Calculated properties

| compound | space group | method | result |
|---|---|---|---|
| Ag3Ta4S8 | P6_3mc, no. 186 | r2SCAN | cell volume V 578.7 Å³; number of formula units Z 2 |
| Sc3CoGa3 | C2/m, no. 12 | r2SCAN | cell volume (Z = 4) 511.3 Å³ |
| Pb7Ni8TiI8O48 | P1, no. 1 | HSE06 | unit cell volume 956.2 Å³; number of formula units Z 1; volume per atom 13.28 Å³ |
| ThFeP2 | Cccm | r2SCAN | unit cell volume (Z = 4) 296.6 Å³ |
| KGaS2 | I4/mcm, no. 140 | PET-OMAD-S (machine-learned potential) | conventional cell volume (16 atoms) 360.4 Å³ |
| NbMoN2 | P-3m1, no. 164 | PET-OMat-S (machine-learned potential) | unit-cell volume (4 atoms) 42.26 Å³ |
| ZrSiC2 | P6_3mc, no. 186 | PBE | unit-cell volume 107.4 Å³; number of atoms in the cell 8 |
| Hg5S3SeTe | R3m | PBEsol | cell volume V (hexagonal axes) 832.1 Å³; number of formula units Z 3 |
| AgAu3Sn | Cmcm, no. 63 | r2SCAN | unit cell volume 380.0 Å³; number of formula units Z 4; volume per atom 19.00 Å³ |
| B2 TiAl | - | PBEsol | volume of the conventional unit cell 31.64 Å³; number of formula units Z 1 |
| SiGe | P3m1 | SevenNet-0 (machine-learned potential) | unit cell volume 176.0 Å³; number of formula units Z 4 |
| YCo4Sb2 | P4_2/mnm, no. 136 | r2SCAN | unit cell volume (14 atoms) 232.4 Å³ |